First-principles data

MgZrPd2Sb2 in I-42d / r²SCAN / shear modulus of elasticity 48.0 GPa / modulus of elasticity 125 GPa / Poisson's ratio 0.31 / crystallographic density Dx 7.46 g/cm3 / inverse volume compressibility 108 GPa / universal anisotropy index A^U 0.21
SrPd5Si2 in Immm / r²SCAN / shear modulus of elasticity 48.3 GPa / modulus of elasticity 127 GPa / Poisson's ratio 0.32 / crystallographic density Dx 8.15 g/cm3 / inverse volume compressibility 113 GPa / universal anisotropy index A^U 0.51
SrLaGa in Pnma / r²SCAN / shear modulus of elasticity 16.0 GPa / modulus of elasticity 41.0 GPa / Poisson's ratio 0.28 / crystallographic density Dx 4.97 g/cm3 / inverse volume compressibility 28.0 GPa / universal anisotropy index A^U 1.7
GdAuTi2O6 in Pmc2_1 / r²SCAN / shear modulus of elasticity 55 GPa / modulus of elasticity 146 GPa
LiPdGaF6 in P-31c / r²SCAN / shear modulus of elasticity 38.3 GPa / modulus of elasticity 100 GPa / Poisson's ratio 0.31 / crystallographic density Dx 4.83 g/cm3 / inverse volume compressibility 85.5 GPa / universal anisotropy index A^U 1.0
Ni2V4O9 in Cc / r2SCAN+U / shear modulus of elasticity 89 GPa / modulus of elasticity 234 GPa
Fe2PdPt in P4/mmm / r²SCAN / shear modulus of elasticity 81 GPa / modulus of elasticity 214 GPa
Zr2IrZn in P2_1/m / r²SCAN / shear modulus of elasticity 54.0 GPa / modulus of elasticity 143 GPa / Poisson's ratio 0.32 / crystallographic density Dx 9.75 g/cm3 / inverse volume compressibility 133 GPa / universal anisotropy index A^U 1.1
Sc6Ga2CO in P4/mmm / r²SCAN / shear modulus of elasticity 86.5 GPa / modulus of elasticity 205 GPa / Poisson's ratio 0.19 / crystallographic density Dx 4.25 g/cm3 / inverse volume compressibility 109 GPa / universal anisotropy index A^U 0.04
Mg23Al30 in R-3 / r²SCAN / shear modulus of elasticity 20.5 GPa / modulus of elasticity 55.5 GPa / Poisson's ratio 0.35 / crystallographic density Dx 2.27 g/cm3 / inverse volume compressibility 62.3 GPa / universal anisotropy index A^U 0.29
CdZnSe2 in I-42d / r²SCAN / shear modulus of elasticity 21 GPa / modulus of elasticity 57 GPa
PdPt2In4 in R-3m / r²SCAN / shear modulus of elasticity 17.9 GPa / modulus of elasticity 50.7 GPa / Poisson's ratio 0.42 / crystallographic density Dx 10.7 g/cm3 / inverse volume compressibility 102 GPa / universal anisotropy index A^U 5.4
BaMn2As2 in I4/mmm / r²SCAN / shear modulus of elasticity 29.7 GPa / modulus of elasticity 74.3 GPa / Poisson's ratio 0.25 / crystallographic density Dx 5.64 g/cm3 / inverse volume compressibility 49.8 GPa / universal anisotropy index A^U 0.39
bromapatite (Ca5(PO4)3Br) / r²SCAN / shear modulus of elasticity 43 GPa / modulus of elasticity 109 GPa
NiAuF in Cmc2_1 / r²SCAN / shear modulus of elasticity 36.7 GPa / modulus of elasticity 95.8 GPa / Poisson's ratio 0.31 / crystallographic density Dx 10.3 g/cm3 / inverse volume compressibility 80.7 GPa / universal anisotropy index A^U 0.58
Ti3Ta2N4 in P-3m1 / r²SCAN / shear modulus of elasticity 153.1 GPa / modulus of elasticity 392 GPa
RbLiCrO4 in P31c / r²SCAN / shear modulus of elasticity 14.9 GPa / modulus of elasticity 38.7 GPa / Poisson's ratio 0.30 / crystallographic density Dx 3.02 g/cm3 / inverse volume compressibility 32.2 GPa / universal anisotropy index A^U 1.0
tetragonal Cu2CdGeSe4 / r2SCAN+rVV10 / shear modulus of elasticity 24 GPa / modulus of elasticity 65 GPa
RuGe53 in F-43m / r²SCAN / shear modulus of elasticity 54 GPa / modulus of elasticity 130 GPa
V4Cr3Pt in P4/mmm / r²SCAN / shear modulus of elasticity 94.5 GPa / modulus of elasticity 233 GPa / Poisson's ratio 0.24 / crystallographic density Dx 8.70 g/cm3 / inverse volume compressibility 147 GPa / universal anisotropy index A^U 0.09
Rb2Nb3Cl9 in C2/m / r2SCAN+rVV10 / shear modulus of elasticity 4.9 GPa / modulus of elasticity 13.3 GPa / Poisson's ratio 0.36 / crystallographic density Dx 3.49 g/cm3 / inverse volume compressibility 14.7 GPa / universal anisotropy index A^U 4.5
Ba2Pd3 in Cmce / r²SCAN / shear modulus of elasticity 17.9 GPa / modulus of elasticity 48.7 GPa / Poisson's ratio 0.36 / crystallographic density Dx 7.75 g/cm3 / inverse volume compressibility 56.6 GPa / universal anisotropy index A^U 0.80
Lu2RuAl in Fm-3m / r²SCAN / shear modulus of elasticity 43 GPa / modulus of elasticity 113 GPa
ZnBeSe2 in R3m / r²SCAN / shear modulus of elasticity 39.1 GPa / modulus of elasticity 99.2 GPa / Poisson's ratio 0.27 / crystallographic density Dx 4.83 g/cm3 / inverse volume compressibility 70.9 GPa / universal anisotropy index A^U 0.53
Ti5VCo4 in P4/mmm / r²SCAN / shear modulus of elasticity 73.2 GPa / modulus of elasticity 188 GPa / Poisson's ratio 0.29 / crystallographic density Dx 6.37 g/cm3 / inverse volume compressibility 146 GPa / universal anisotropy index A^U 0.02
SrNi(PO4)2 in C2/m / r2SCAN+U / shear modulus of elasticity 56.8 GPa / modulus of elasticity 139 GPa / Poisson's ratio 0.23 / crystallographic density Dx 3.92 g/cm3 / inverse volume compressibility 76.3 GPa / universal anisotropy index A^U 0.69
Ti2Ga in Cmcm / r²SCAN / shear modulus of elasticity 60.6 GPa / modulus of elasticity 154 GPa / Poisson's ratio 0.27 / crystallographic density Dx 5.62 g/cm3 / inverse volume compressibility 114 GPa / universal anisotropy index A^U 0.53
ZrFe6Ge4 in R-3m / r²SCAN / shear modulus of elasticity 62 GPa / modulus of elasticity 164 GPa
Ni2Ga3 in Cm / r²SCAN / shear modulus of elasticity 66 GPa / modulus of elasticity 170 GPa
MnAg2 in P4/nmm / r²SCAN / shear modulus of elasticity 39 GPa / modulus of elasticity 103 GPa
Hf3MnCo8 in R3m / r²SCAN / shear modulus of elasticity 63 GPa
Ca2Zn4InGe3 in P-4m2 / r²SCAN / shear modulus of elasticity 32.3 GPa / modulus of elasticity 83.2 GPa / Poisson's ratio 0.29 / crystallographic density Dx 5.64 g/cm3 / inverse volume compressibility 65.6 GPa / universal anisotropy index A^U 0.26